r²SCAN predicts that Cu3ZnAl2 (P4/mmm) has an energy above hull (E_hull) of 24 meV per atom, a crystal binding energy relative to isolated atoms of 3.57 eV atom⁻¹, a Fermi-level density of states of 0.19 per eV per atom, an unenhanced Sommerfeld coefficient γ of 2.76 mJ/(mol K²) and a D_calc of 6.75 g/cm³.
r²SCAN gives ZnGa2Al2 (Ibam) an energy above hull (E_hull) of 90 meV per atom, a crystal binding energy relative to isolated atoms of 2.78 eV atom⁻¹, a Fermi-level density of states of 0.30 per eV per atom, an unenhanced Sommerfeld coefficient γ of 3.55 mJ/(mol K²) and a D_calc of 4.85 g/cm³.